First-principles data

| Formula | Space group | Theory | Result |
|---|---|---|---|
| YMg3Pt | P2_1/m | DFT (r2SCAN) | first-neighbor distance r(Mg–Pt) 2.75 Å; first-neighbor distance r(Y–Pt) 2.82 Å |
| BaCaEuSb2 | Cmc21 | r²SCAN+rVV10 | first-neighbor distance r(Ca–Sb) 3.01 Å; first-neighbor distance r(Eu–Sb) 3.35 Å; first-neighbor distance r(Ba–Sb) 3.60 Å |
| MgRuIrSi | F-43m | DFT (r2SCAN) | first-neighbor distance r(Mg–Ir) 2.58 Å; first-neighbor distance r(Mg–Ru) 2.58 Å; first-neighbor distance r(Ru–Si) 2.58 Å |
| Ba6Te5S | C2/m | r²SCAN+rVV10 | first-neighbor distance r(Ba–S) 3.31 Å; first-neighbor distance r(Ba–Te) 3.45 Å |
| KNaMnS3 | Cmcm | r²SCAN+rVV10 | first-neighbor distance r(Mn–S) 2.18 Å; first-neighbor distance r(Na–S) 2.62 Å; first-neighbor distance r(K–S) 3.23 Å |
| Pt5ZnAs | P4/mmm | DFT (r2SCAN) | first-neighbor distance r(Pt–As) 2.53 Å; first-neighbor distance r(Pt–Zn) 2.77 Å |
| Rh5Ga4Ge | P4/mmm | DFT (r2SCAN) | first-neighbor distance r(Rh–Ga) 2.59 Å; first-neighbor distance r(Rh–Ge) 2.63 Å |
| Y4Fe2InGe4 | C2/m | DFT (r2SCAN) | first-neighbor distance r(Fe–Ge) 2.51 Å; Ge–Ge nearest-neighbor distance 2.57 Å; first-neighbor distance r(Y–Ge) 2.91 Å; first-neighbor distance r(In–Ge) 3.01 Å |